| Compound | Symmetry | Functional | Remark | Result |
|---|---|---|---|---|
| TaW2 | Fmmm | DFT-LDA | - | unit-cell volume (12 atoms) 191.0 Å³ |
| PtNi | R-3m | DFT (PBEsol) | - | unit-cell volume (hexagonal axes) 78.09 Å³; number of formula units Z 3; volume per atom 13.02 Å³ |
| LiSbS2 | #15 | DFT (r2SCAN) | - | unit-cell volume 345.3 Å³; number of atoms in the cell 16 |
| PtCu6Al7 | P2/m | BEEF-vdW | - | unit-cell volume (Z = 1) 193.5 Å³ |
| cubic inverse perovskite Sr3SiO | - | DFT (PBEsol) | - | unit-cell volume (5 atoms) 123.9 Å³ |
| Ta7In | #225 | DFT (PBEsol) | - | unit-cell volume 582.0 Å³; number of formula units Z 4; volume per atom 18.19 Å³ |
| Ti6SnSb | #38 | DFT (r2SCAN) | - | unit-cell volume (16 atoms) 285.6 Å³; volume per atom 17.85 Å³ |
| MgTiO3 | P-1 | DFT (r2SCAN) | - | unit-cell volume (10 atoms) 141.9 Å³; volume per atom 14.19 Å³ |
| Pa3Zr2N5 | #166 | DFT (r2SCAN) | - | unit-cell volume (hexagonal axes, Z = 3) 414.0 Å³; volume per atom 13.80 Å³ |
| PbGeSi3 | Imm2 | DFT (r2SCAN) | - | unit-cell volume 479.1 Å³; number of atoms in the cell 20 |
| InNaO | #123 | DFT (PBEsol) | - | unit-cell volume (Z = 1) 49.83 Å³; volume per atom 16.61 Å³ |
| Ba3SnO4 | #31 | DFT (r2SCAN) | - | unit-cell volume (16 atoms) 324.5 Å³ |
| half-Heusler GdPtBi | - | DFT (PBE) | - | unit-cell volume (12 atoms) 312.9 Å³ |
| TiVO4 | I-4m2 | PET-OMat-S (machine-learned potential) | - | unit-cell volume (Z = 2) 139.3 Å³ |
| HfTi3Si4 | Pmmm | DFT (PBEsol) | - | unit-cell volume (8 atoms) 118.7 Å³ |
| MgSiN2 | P3m1 | SevenNet-l3i5 (machine-learned potential) | - | unit-cell volume (4 atoms) 44.85 Å³; volume per atom 11.21 Å³ |
| CaYScHfO6 | #7 | hybrid DFT (HSE06) | - | unit-cell volume 249.4 Å³; number of atoms in the cell 20; volume per atom 12.47 Å³ |
| InB4N5 | Imm2 | DFT (PBEsol) | - | unit-cell volume (Z = 2) 146.1 Å³; volume per atom 7.303 Å³ |
| BaBeTe2 | #166 | revPBE | - | unit-cell volume (hexagonal axes, 12 atoms) 378.2 Å³ |
| Sr2CrNbO6 | C2/m | CAM-B3LYP | not the ground state | unit-cell volume 244.9 Å³; number of formula units Z 2 |
| Ca2AuN | #166 | DFT (r2SCAN) | - | unit-cell volume (hexagonal axes) 243.3 Å³; number of formula units Z 3 |
| Ni3Pb | #221 | DFT (PBEsol) | - | unit-cell volume 52.66 Å³; number of formula units Z 1 |
| Ce3EuErN5 | #11 | DFT (r2SCAN) | - | unit-cell volume (Z = 2) 317.6 Å³; volume per atom 15.88 Å³ |
| ordered W0.5Mo0.5Ni | #6 | DFT (r2SCAN) | - | unit-cell volume (4 atoms) 51.89 Å³ |
| Na2O | #224 | SevenNet-0 (machine-learned potential) | - | unit-cell volume 124.4 Å³; number of formula units Z 2 |
| FrPtH | #63 | hybrid DFT (HSE06) | - | unit-cell volume (12 atoms) 334.4 Å³; volume per atom 27.87 Å³ |
| V5Co8 | #166 | DFT (PBEsol) | - | unit-cell volume (hexagonal axes, 39 atoms) 436.9 Å³; volume per atom 11.20 Å³ |
| PtPdGeSi | #31 | r2SCAN+rVV10 | - | unit-cell volume 123.7 Å³; number of atoms in the cell 8 |
| Cu4ZrSnS6 | #8 | MACE-MPA-0 (machine-learned potential) | - | unit-cell volume 489.7 Å³; number of formula units Z 2 |
| Ge2SiAs4 | #82 | DFT (r2SCAN) | - | unit-cell volume 320.7 Å³; number of formula units Z 2; volume per atom 22.91 Å³ |
| TaVSi | Pnma | DFT (r2SCAN) | - | unit-cell volume (12 atoms) 173.6 Å³ |
| SiSe2 | #92 | DFT (r2SCAN) | - | unit-cell volume 263.7 Å³; number of formula units Z 4 |